Computed values

ε-VO(PO4) (space group Cc), holes by r2SCAN + SOC → Seebeck coefficient at 900 K (doping 1e+18 per cm³) 821 μV/K, Seebeck coefficient at 900 K (doping 1e+19 per cm³) 623 μV/K, Seebeck coefficient at 900 K (doping 1e+20 per cm³) 424 μV/K, Seebeck coefficient at 900 K (doping 1e+21 per cm³) 226 μV/K
Cu2ZnO4 (space group I41/amd), electron transport by r2SCAN + SOC (remark: The undoped crystal's own electrons and holes change the coefficient by 10 μV/K or more up to 10¹⁹ per cm³ at 600 K and up to 10²⁰ at 900 K, and the second set's often at heavier doping and lower temperature too. Those values hang on the gap, and on giving electrons and holes the same relaxation time. r2SCAN usually makes a gap too narrow. HSE06 gives these bands a gap of 2.26 eV) → Seebeck coefficient at 900 K (doping 1e+18 per cm³) -189 μV/K, Seebeck coefficient at 900 K (doping 1e+19 per cm³) -232 μV/K, Seebeck coefficient at 900 K (doping 1e+20 per cm³) -378 μV/K, Seebeck coefficient at 900 K (doping 1e+21 per cm³) -241 μV/K
Ca2Hf7O16 (space group R-3), hole transport by HSE06 + SOC → Seebeck coefficient at 900 K (doping 1e+18 per cm³) 769 μV/K, Seebeck coefficient at 900 K (doping 1e+19 per cm³) 571 μV/K, Seebeck coefficient at 900 K (doping 1e+20 per cm³) 373 μV/K, Seebeck coefficient at 900 K (doping 1e+21 per cm³) 178 μV/K
MgZn2O3 (space group P-3m1), electron transport by r2SCAN + SOC → Seebeck coefficient at 900 K (doping 1e+18 per cm³) -471 μV/K, Seebeck coefficient at 900 K (doping 1e+19 per cm³) -276 μV/K, Seebeck coefficient at 900 K (doping 1e+20 per cm³) -110 μV/K
geikielite (MgTiO3), electron transport by HSE06 + SOC → Seebeck coefficient at 900 K (doping 1e+18 per cm³) -894 μV/K, Seebeck coefficient at 900 K (doping 1e+19 per cm³) -696 μV/K, Seebeck coefficient at 900 K (doping 1e+20 per cm³) -497 μV/K, Seebeck coefficient at 900 K (doping 1e+21 per cm³) -298 μV/K
Ag2BeSnSe4 (space group I-4), hole transport by r2SCAN + SOC (remark: The undoped crystal's own electrons and holes change the coefficient by 10 μV/K or more up to 10¹⁸ per cm³ at 900 K, and the second set's often at heavier doping and lower temperature too. Those values hang on the gap, and on giving electrons and holes the same relaxation time. r2SCAN usually makes a gap too narrow. HSE06 gives these bands a gap of 1.39 eV) → Seebeck coefficient at 900 K (doping 1e+18 per cm³) 384 μV/K, Seebeck coefficient at 900 K (doping 1e+19 per cm³) 546 μV/K, Seebeck coefficient at 900 K (doping 1e+20 per cm³) 356 μV/K, Seebeck coefficient at 900 K (doping 1e+21 per cm³) 176 μV/K
La2Ru3Ge5 (space group Ibam), electrons by r2SCAN + SOC (remark: The undoped crystal's own electrons and holes change the coefficient by 10 μV/K or more up to 10²¹ per cm³ at 300 K, up to 10²¹ at 600 K and up to 10²¹ at 900 K, and the second set's often at heavier doping and lower temperature too. Those values, of which some even have their sign reversed, hang on the overlap, and on giving electrons and holes the same relaxation time. HSE06 gives these bands no gap) → Seebeck coefficient at 900 K (doping 1e+18 per cm³) 1 μV/K, Seebeck coefficient at 900 K (doping 1e+19 per cm³) 1 μV/K, Seebeck coefficient at 900 K (doping 1e+20 per cm³) 0 μV/K, Seebeck coefficient at 900 K (doping 1e+21 per cm³) -12 μV/K
Na2Sn(C2O4)2 (space group C2/c), hole transport by r2SCAN + SOC → Seebeck coefficient at 900 K (doping 1e+18 per cm³) 788 μV/K, Seebeck coefficient at 900 K (doping 1e+19 per cm³) 589 μV/K, Seebeck coefficient at 900 K (doping 1e+20 per cm³) 390 μV/K, Seebeck coefficient at 900 K (doping 1e+21 per cm³) 186 μV/K
AgTeO3 (space group P21/m), electron transport by HSE06 + SOC → Seebeck coefficient at 900 K (doping 1e+18 per cm³) -672 μV/K, Seebeck coefficient at 900 K (doping 1e+19 per cm³) -474 μV/K, Seebeck coefficient at 900 K (doping 1e+20 per cm³) -277 μV/K, Seebeck coefficient at 900 K (doping 1e+21 per cm³) -97 μV/K
AlNbO4 (space group Pbcn), electron transport by HSE06 + SOC → Seebeck coefficient at 900 K (doping 1e+18 per cm³) -752 μV/K, Seebeck coefficient at 900 K (doping 1e+19 per cm³) -554 μV/K, Seebeck coefficient at 900 K (doping 1e+20 per cm³) -356 μV/K, Seebeck coefficient at 900 K (doping 1e+21 per cm³) -171 μV/K
ordered AuSe0.5S0.5 (space group Cm), electron transport by HSE06 + SOC → Seebeck coefficient at 900 K (doping 1e+18 per cm³) -205 μV/K, Seebeck coefficient at 900 K (doping 1e+19 per cm³) -347 μV/K, Seebeck coefficient at 900 K (doping 1e+20 per cm³) -202 μV/K, Seebeck coefficient at 900 K (doping 1e+21 per cm³) -65 μV/K
cooperite (PtS), hole transport by HSE06 + SOC → Seebeck coefficient at 900 K (doping 1e+18 per cm³) 720 μV/K, Seebeck coefficient at 900 K (doping 1e+19 per cm³) 523 μV/K, Seebeck coefficient at 900 K (doping 1e+20 per cm³) 333 μV/K, Seebeck coefficient at 900 K (doping 1e+21 per cm³) 174 μV/K
AuBS2 (space group C2/c), electron transport by HSE06 + SOC → Seebeck coefficient at 900 K (doping 1e+18 per cm³) -763 μV/K, Seebeck coefficient at 900 K (doping 1e+19 per cm³) -565 μV/K, Seebeck coefficient at 900 K (doping 1e+20 per cm³) -367 μV/K, Seebeck coefficient at 900 K (doping 1e+21 per cm³) -169 μV/K
ordered Sc0.125Ga0.875N (space group Cm), hole transport by HSE06 + SOC → Seebeck coefficient at 900 K (doping 1e+18 per cm³) 796 μV/K, Seebeck coefficient at 900 K (doping 1e+19 per cm³) 598 μV/K, Seebeck coefficient at 900 K (doping 1e+20 per cm³) 401 μV/K, Seebeck coefficient at 900 K (doping 1e+21 per cm³) 209 μV/K
Ba3La4O9 (space group R3), holes by r2SCAN + SOC → Seebeck coefficient at 900 K (doping 1e+18 per cm³) 796 μV/K, Seebeck coefficient at 900 K (doping 1e+19 per cm³) 597 μV/K, Seebeck coefficient at 900 K (doping 1e+20 per cm³) 399 μV/K, Seebeck coefficient at 900 K (doping 1e+21 per cm³) 201 μV/K
Ta3SBr7 (space group Cm), electron transport by r2SCAN + SOC (remark: The undoped crystal's own electrons and holes change the coefficient by 10 μV/K or more up to 10¹⁹ per cm³ at 900 K, and the second set's often at heavier doping and lower temperature too. Those values hang on the gap, and on giving electrons and holes the same relaxation time. r2SCAN usually makes a gap too narrow. HSE06 gives these bands a gap of 1.58 eV) → Seebeck coefficient at 900 K (doping 1e+18 per cm³) -373 μV/K, Seebeck coefficient at 900 K (doping 1e+19 per cm³) -508 μV/K, Seebeck coefficient at 900 K (doping 1e+20 per cm³) -360 μV/K, Seebeck coefficient at 900 K (doping 1e+21 per cm³) -156 μV/K
Na3BO3 (space group P21/c), electron transport by HSE06 + SOC → Seebeck coefficient at 900 K (doping 1e+18 per cm³) -551 μV/K, Seebeck coefficient at 900 K (doping 1e+19 per cm³) -354 μV/K, Seebeck coefficient at 900 K (doping 1e+20 per cm³) -170 μV/K
BaMg2(PO4)2 (space group R-3), electron transport by r2SCAN + SOC → Seebeck coefficient at 900 K (doping 1e+18 per cm³) -532 μV/K, Seebeck coefficient at 900 K (doping 1e+19 per cm³) -335 μV/K, Seebeck coefficient at 900 K (doping 1e+20 per cm³) -154 μV/K
MgZn2TeO6 (space group C2/c), electron transport by HSE06 + SOC → Seebeck coefficient at 900 K (doping 1e+18 per cm³) -497 μV/K, Seebeck coefficient at 900 K (doping 1e+19 per cm³) -301 μV/K, Seebeck coefficient at 900 K (doping 1e+20 per cm³) -128 μV/K
InS (space group I4/mmm), electron transport by HSE06 + SOC → Seebeck coefficient at 900 K (doping 1e+18 per cm³) -142 μV/K, Seebeck coefficient at 900 K (doping 1e+19 per cm³) -387 μV/K, Seebeck coefficient at 900 K (doping 1e+20 per cm³) -228 μV/K, Seebeck coefficient at 900 K (doping 1e+21 per cm³) -75 μV/K
Ba2CaSi4B2O14 (space group I-42m), electron transport by r2SCAN + SOC → Seebeck coefficient at 900 K (doping 1e+18 per cm³) -560 μV/K, Seebeck coefficient at 900 K (doping 1e+19 per cm³) -363 μV/K, Seebeck coefficient at 900 K (doping 1e+20 per cm³) -176 μV/K
BeGeAsP (space group Cc), hole transport by HSE06 + SOC → Seebeck coefficient at 900 K (doping 1e+18 per cm³) 621 μV/K, Seebeck coefficient at 900 K (doping 1e+19 per cm³) 425 μV/K, Seebeck coefficient at 900 K (doping 1e+20 per cm³) 242 μV/K, Seebeck coefficient at 900 K (doping 1e+21 per cm³) 101 μV/K
LaSeF (space group P-6m2), hole transport by r2SCAN + SOC → Seebeck coefficient at 900 K (doping 1e+18 per cm³) 685 μV/K, Seebeck coefficient at 900 K (doping 1e+19 per cm³) 488 μV/K, Seebeck coefficient at 900 K (doping 1e+20 per cm³) 296 μV/K, Seebeck coefficient at 900 K (doping 1e+21 per cm³) 135 μV/K
In4Se3 (space group Pnnm), hole transport by r2SCAN + SOC (remark: The undoped crystal's own electrons and holes change the coefficient by 10 μV/K or more up to 10¹⁸ per cm³ at 600 K and up to 10¹⁹ at 900 K, and the second set's often at heavier doping and lower temperature too. Those values, of which some even have their sign reversed, hang on the gap, and on giving electrons and holes the same relaxation time. r2SCAN usually makes a gap too narrow. HSE06 gives these bands a gap of 0.59 eV) → Seebeck coefficient at 900 K (doping 1e+18 per cm³) -79 μV/K, Seebeck coefficient at 900 K (doping 1e+19 per cm³) 260 μV/K, Seebeck coefficient at 900 K (doping 1e+20 per cm³) 159 μV/K, Seebeck coefficient at 900 K (doping 1e+21 per cm³) 76 μV/K
La3ReO8 (space group Cmcm), electrons by r2SCAN + SOC → Seebeck coefficient at 900 K (doping 1e+18 per cm³) -770 μV/K, Seebeck coefficient at 900 K (doping 1e+19 per cm³) -572 μV/K, Seebeck coefficient at 900 K (doping 1e+20 per cm³) -374 μV/K, Seebeck coefficient at 900 K (doping 1e+21 per cm³) -177 μV/K
MgBe2Se3 (space group Cc), electrons by HSE06 + SOC → Seebeck coefficient at 900 K (doping 1e+18 per cm³) -558 μV/K, Seebeck coefficient at 900 K (doping 1e+19 per cm³) -363 μV/K, Seebeck coefficient at 900 K (doping 1e+20 per cm³) -196 μV/K, Seebeck coefficient at 900 K (doping 1e+21 per cm³) -71 μV/K
ZnTe (space group F-43m), electron transport by r2SCAN + SOC → Seebeck coefficient at 900 K (doping 1e+18 per cm³) -430 μV/K, Seebeck coefficient at 900 K (doping 1e+19 per cm³) -261 μV/K, Seebeck coefficient at 900 K (doping 1e+20 per cm³) -187 μV/K
Sr2ZnPN (space group P21/m), holes by HSE06 + SOC → Seebeck coefficient at 900 K (doping 1e+18 per cm³) 610 μV/K, Seebeck coefficient at 900 K (doping 1e+19 per cm³) 412 μV/K, Seebeck coefficient at 900 K (doping 1e+20 per cm³) 219 μV/K, Seebeck coefficient at 900 K (doping 1e+21 per cm³) 50 μV/K
AlVO4 (space group P63mc), electron transport by HSE06 + SOC → Seebeck coefficient at 900 K (doping 1e+18 per cm³) -818 μV/K, Seebeck coefficient at 900 K (doping 1e+19 per cm³) -620 μV/K, Seebeck coefficient at 900 K (doping 1e+20 per cm³) -421 μV/K, Seebeck coefficient at 900 K (doping 1e+21 per cm³) -223 μV/K
AgMgGaSe3 (space group Cm), electron transport by r2SCAN + SOC (remark: The undoped crystal's own electrons and holes change the coefficient by 10 μV/K or more up to 10¹⁸ per cm³ at 900 K, and the second set's often at heavier doping and lower temperature too. Those values hang on the gap, and on giving electrons and holes the same relaxation time. r2SCAN usually makes a gap too narrow. HSE06 gives these bands a gap of 1.30 eV) → Seebeck coefficient at 900 K (doping 1e+18 per cm³) -372 μV/K, Seebeck coefficient at 900 K (doping 1e+19 per cm³) -229 μV/K, Seebeck coefficient at 900 K (doping 1e+20 per cm³) -109 μV/K
β-SnB4O7, hole transport by r2SCAN + SOC → Seebeck coefficient at 900 K (doping 1e+18 per cm³) 738 μV/K, Seebeck coefficient at 900 K (doping 1e+19 per cm³) 540 μV/K, Seebeck coefficient at 900 K (doping 1e+20 per cm³) 345 μV/K, Seebeck coefficient at 900 K (doping 1e+21 per cm³) 171 μV/K
ferroelectric LiNbO3 (space group R3c), hole transport by r2SCAN + SOC → Seebeck coefficient at 900 K (doping 1e+18 per cm³) 921 μV/K, Seebeck coefficient at 900 K (doping 1e+19 per cm³) 723 μV/K, Seebeck coefficient at 900 K (doping 1e+20 per cm³) 525 μV/K, Seebeck coefficient at 900 K (doping 1e+21 per cm³) 328 μV/K